{"compound": "cubic Be₁₇Ca₁₂O₂₉", "space_group": "F4̄3m, no. 216", "method": "r²SCAN", "unit cell volume (232 atoms) [Å³]": 2726}
{"compound": "monoclinic Te₈TiWZr₂", "space_group": "C2/m, no. 12", "method": "r²SCAN+rVV10", "unit cell volume [Å³]": 680.3, "number of formula units Z": 2}
{"compound": "monoclinic Ni₂Pd₃Ti₄", "space_group": "C2/m, no. 12", "method": "r²SCAN", "unit cell volume (18 atoms) [Å³]": 259.7}
{"compound": "triclinic IrO₅Sc₂", "space_group": "P1̄, no. 2", "method": "r²SCAN", "unit cell volume [Å³]": 189.0, "number of formula units Z": 2}
{"compound": "monoclinic Hf₃S₂Se₂Te₂", "space_group": "C2/m, no. 12", "method": "SCAN+rVV10", "unit cell volume [Å³]": 479.3, "number of formula units Z": 2}
{"compound": "orthorhombic Br₂CsInS", "space_group": "Pnma, no. 62", "method": "r²SCAN+rVV10", "unit cell volume (20 atoms) [Å³]": 669.2}
{"compound": "orthorhombic GePdSr", "space_group": "Pnma, no. 62", "method": "r²SCAN", "unit cell volume [Å³]": 262.4, "number of formula units Z": 4}
{"compound": "monoclinic Bi₂Sc₃Te", "space_group": "C2/m, no. 12", "method": "r²SCAN+rVV10", "unit cell volume (Z = 4) [Å³]": 631.4}
{"compound": "Pt6Si5", "space_group": "P21/m", "method": "r²SCAN", "unit cell volume (Z = 2) [Å³]": 336.6, "volume per atom [Å³]": 15.30}
{"compound": "tetragonal C₃Ti₂Zr", "space_group": "I4/mmm, no. 139", "method": "PBEsol", "unit cell volume (Z = 2) [Å³]": 131.3, "volume per atom [Å³]": 10.94}
{"compound": "monoclinic Ca₂HfNbSb₄", "space_group": "P2/m, no. 10", "method": "PBEsol", "unit cell volume (8 atoms) [Å³]": 208.1, "volume per atom [Å³]": 26.01}
{"compound": "GdNiBi", "space_group": "F-43m", "method": "PBEsol", "unit cell volume (Z = 4) [Å³]": 265.4}
{"compound": "monoclinic Ag₃GaIn₂O₆", "space_group": "C2/m, no. 12", "method": "r²SCAN", "unit cell volume [Å³]": 330.2, "number of atoms in the cell": 24}
{"compound": "ScCo4P2", "space_group": "P42/mnm", "method": "r²SCAN", "unit cell volume [Å³]": 166.3, "number of atoms in the cell": 14}
{"compound": "tetragonal Co₅Pt₁₃Sn₂", "space_group": "P4/mmm, no. 123", "method": "PBE", "unit cell volume [Å³]": 302.0, "number of formula units Z": 1, "volume per atom [Å³]": 15.10}
{"compound": "monoclinic Pd₂Rh", "space_group": "C2/m, no. 12", "method": "MACE-MPA-0 (machine-learned potential)", "unit cell volume [Å³]": 179.8, "number of atoms in the cell": 12}